DFT results

## auricupride (Cu₃Au)
PET-OMat-S (machine-learned potential) results
unit cell volume (Z = 1): 53.53 Å³

## Mo₂V₄Ge₃C₃ in C2/c
r²SCAN results
unit cell volume (48 atoms): 587.0 Å³
volume per atom: 12.23 Å³

## ZnMg₂Ge₂O₇ in P4̄2₁m
r²SCAN results
volume of the conventional unit cell: 300.0 Å³
number of formula units Z: 2
volume per atom: 12.50 Å³

## BeMgGe₂AsP₃ in P1
GGA-PBEsol results
unit cell volume: 160.9 Å³
number of formula units Z: 1

## Ga₄InMgS₈ in F4̄3m
MACE-MPA-0 (machine-learned potential) results
conventional cell volume: 1154 Å³
number of atoms in the cell: 56

## NbW₃ in Cmcm
GGA-PBEsol results
cell volume (16 atoms): 257.3 Å³

## BaAs₃ in C2/m
B3PW91 results
volume of the conventional unit cell (Z = 4): 454.9 Å³

## Rb4Ta3NbO12 in Im-3m
r²SCAN results
unit cell volume (40 atoms): 525.4 Å³